First-principles data

Formula; Space group; Method; Frequency of the lowest Γ-point optical mode (negative values denote imaginary frequencies) [cm-1]; Lattice thermal conductivity (κ_xx + κ_yy + κ_zz)/3 at 300 K [W/mK]; Isotropic average of the lattice thermal conductivity tensor at 300 K in the absence of isotopic disorder [W/mK]
AsB5N3P; Imm2; r2SCAN meta-GGA; 181.3; 74.57; 78.19